Calculated properties

DFT (r2SCAN) predicts that a dilute Fe solute in CaZnGe in P63/mmc (remark: it replaces Zn; with a chemical potential of -0.36 eV for the replaced atom) has a heat of solution from its element of 0.81 eV.
DFT (r2SCAN) predicts that an isolated Rh impurity in orthorhombic Cu2GeSe3 (remark: it replaces Ge; with a chemical potential of 0.0 eV for the replaced atom) has a heat of solution from its element of 0.34 eV.